Simulation summary

* InGaScAsS3 (Cm): PET-MAD-S 1.6 (machine-learned potential) volume of the unit cell (14 atoms) 367.5 Å³, volume per atom 26.25 Å³
* W2ReS5Te (No. 8): LDA volume of the unit cell (18 atoms) 330.4 Å³
* SnGe6S2Se5 (C2/m): PBEsol volume of the unit cell 601.0 Å³, number of atoms in the cell 28
* Ag2CdGeO4 (No. 121): r2SCAN volume of the unit cell 240.2 Å³, number of atoms in the cell 16, volume per atom 15.01 Å³
* Rb2GeIr3O12 (No. 166): r2SCAN volume of the unit cell (hexagonal axes, Z = 3) 751.7 Å³
* CsCuCd2Ga6Sn8Te8 (No. 166): r2SCAN+rVV10 volume of the unit cell (hexagonal axes) 2857 Å³, number of atoms in the cell 78, volume per atom 36.63 Å³
* Ti2WC2Si (No. 156): PBEsol volume of the unit cell 140.7 Å³, number of atoms in the cell 12
* SiGeAs2O (No. 4): PBEsol volume of the unit cell 203.4 Å³, number of formula units Z 2
* La2AgAuGa4 (No. 38): PET-OMat-S (machine-learned potential) volume of the unit cell (16 atoms) 345.6 Å³, volume per atom 21.60 Å³
* CdHg2Zn2S5 (No. 44): revTPSS volume of the unit cell 466.0 Å³, number of atoms in the cell 20
* GeSi5N8 (No. 82): PBE+rVV10L volume of the unit cell 279.9 Å³, number of atoms in the cell 28
* Zr6HfAl (No. 187): optB88-vdW volume of the unit cell (8 atoms) 176.3 Å³, volume per atom 22.04 Å³